Computed values

DFT (PBEsol) gives Pt (Fm-3m) (+3% uniaxial strain along [111], other dimensions held) a basal-plane ρλ of 3.428 10⁻¹⁶ Ω m², a ρλ figure of merit for c-axis transport of 3.850 10⁻¹⁶ Ω m², a total energy per atom referenced to zero strain of 15.05 meV atom⁻¹ and a uniaxial stress (tension positive) of 10.22 GPa.
DFT (PBEsol) gives Mg2Pd (P-3m1) a basal-plane ρλ of 9.386 10⁻¹⁶ Ω m², a ρλ figure of merit for c-axis transport of 9.963 10⁻¹⁶ Ω m², a Poisson's ratio (Voigt–Reuss–Hill average) of 0.314, a vL (polycrystal) of 4.716 km s⁻¹, a polycrystalline shear wave velocity of 2.457 km s⁻¹ and a θD from elastic constants of 317.4 K.
DFT (r2SCAN) gives TiNbIn (I4mm) (in the unit cell of HfNbIn) a basal-plane ρλ of 9.874 10⁻¹⁶ Ω m² and a ρλ figure of merit for c-axis transport of 20.79 10⁻¹⁶ Ω m².
DFT (PBEsol) predicts that LuLaC2 (R-3m) has a basal-plane ρλ of 9.033 10⁻¹⁶ Ω m², a ρλ figure of merit for c-axis transport of 7.800 10⁻¹⁶ Ω m², a Poisson's ratio (Voigt–Reuss–Hill average) of 0.377, a vL (polycrystal) of 4.222 km s⁻¹, a polycrystalline shear wave velocity of 1.877 km s⁻¹ and a θD from elastic constants of 246.6 K.